Computed values

According to r2SCAN, tetragonal GaNi6Si [P4/mmm] has a V/N of 10.7 Å³ per atom.
At the rev-vdW-DF2 level, monoclinic NbInS3 [P21/m] (biaxially strained by -0.5% in the (100) plane) shows a V/N of 19.7 Å³ per atom.